crystal & symmetry & case & theory & remark & result \\
\hline
Br₆LiNaSn₂ & R3 & neutral Na-on-Sn antisite (site 1 of 2), calculated in a cell of 30 atoms & GGA-PBEsol & doubtful: the moment doesn't fit the electron count, so bands are partly filled on this k-mesh & net spin moment of the cell 0.556 μB; largest spin moment on one atom 0.115 μB \\
SiP & P-3m1 & neutral P vacancy, 36-atom cell & rVV10 & doubtful & net spin moment of the cell 0.332 μB; largest spin moment on one atom 0.029 μB \\
C₄CoHgN₄S₄ & I4̄ & B substitutional on C, dopant: B, 25% & GGA-PBEsol & - & net spin moment of the cell 4 μB; largest spin moment on one atom 2.452 μB \\
N₆Zn & P1 & In substitutional on Zn, 1 in every 4 substituted & GGA-PBEsol & doubtful: the cell isn't fully relaxed & net spin moment of the cell 1 μB; largest spin moment on one atom 0.193 μB \\
CaCo₅ & P6/mmm & La substitutional on Ca, 1 in every 6 substituted & r²SCAN & doubtful & net spin moment of the cell 51.38 μB \\
ilmenite O₃SnZn & - & Sc substitutional on Sn, dopant: Sc, 25% & GGA-PBEsol & - & net spin moment of the cell 1 μB; largest spin moment on one atom 0.097 μB \\
Sr2InNbO6 & P21/c & Ge substituting for Nb, 1 in 4 & SOGGA & - & net spin moment of the cell 1.001 μB; largest spin moment on one atom 0.139 μB \\
As₃B₆PSb₂ & P3m1 & neutral P-site vacancy, calculated in a cell of 48 atoms & r2SCAN+D4 & - & net spin moment of the cell 1 μB \\